DFT (r2SCAN) gives Fe2MnGe (space group Fm-3m) a number of 4p electrons per germanium atom in filled states of 3.4 and an occupied Ge 4p band center relative to the Fermi level of -4.60 eV.
DFT (r2SCAN) predicts that orthorhombic Sc3GaS6 (space group Cmc2_1) has a number of 3d electrons per scandium atom in filled states of 1.6, a number of 4s electrons per gallium atom in filled states of 1.0, a VBM-referenced center of mass of the occupied Ga 4s partial DOS of -7.96 eV, a number of 4p electrons per gallium atom in filled states of 1.7, a number of 3p electrons per sulfur atom in filled states of 4.7 and a VBM-referenced center of mass of the occupied S 3p partial DOS of -2.41 eV.
DFT (r2SCAN) gives monoclinic Li4ZnReO6 (space group C2) a number of 3d electrons per zinc atom in filled states of 9.9, a VBM-referenced center of mass of the occupied Zn 3d partial DOS of -6.14 eV, a number of 5d electrons per rhenium atom in filled states of 4.1, a VBM-referenced center of mass of the occupied Re 5d partial DOS of -6.14 eV, a number of 2p electrons per oxygen atom in filled states of 5.1 and a VBM-referenced center of mass of the occupied O 2p partial DOS of -4.37 eV.
r2SCAN+rVV10 gives Ba6Sb3As (space group P21/c) a number of 5p electrons per barium atom in filled states of 6.0, a VBM-referenced center of mass of the occupied Ba 5p partial DOS of -13.23 eV, a number of 5s electrons per antimony atom in filled states of 1.8, a VBM-referenced center of mass of the occupied Sb 5s partial DOS of -7.45 eV, a number of 5p electrons per antimony atom in filled states of 4.9 and a VBM-referenced center of mass of the occupied Sb 5p partial DOS of -0.63 eV.